Simulation summary

intermetallic Pt5Pd [Cmmm] by HSE06 hybrid DFT -> conventional cell volume (Z = 2) 180.6 Å³, volume per atom 15.05 Å³
intermetallic FeNi3 [I4/mmm] by r2SCAN meta-GGA -> volume of the conventional unit cell (8 atoms) 86.73 Å³
intermetallic CaLa2Ga [P4mm] by r2SCAN meta-GGA -> volume of the unit cell 130.6 Å³, number of formula units Z 1, volume per atom 32.64 Å³
intermetallic LiHfPdGa [F-43m] by DFT-LDA -> volume of the unit cell (16 atoms) 235.0 Å³, volume per atom 14.68 Å³
Ti2WPd [P4/mmm] by DFT-LDA -> unit cell volume (Z = 1) 59.80 Å³
intermetallic HfFe4Pd [F-43m] by MS1 -> conventional cell volume 316.3 Å³, number of atoms in the cell 24
niobium phosphide Nb2P3 [Cmcm] by DFT (PBEsol) -> unit cell volume (20 atoms) 313.2 Å³, volume per atom 15.66 Å³
iron gallium carbide Fe3GaC2 [P63/mmc] by HSE06 hybrid DFT (remark: doubtful) -> conventional cell volume 121.1 Å³, number of formula units Z 2, volume per atom 10.09 Å³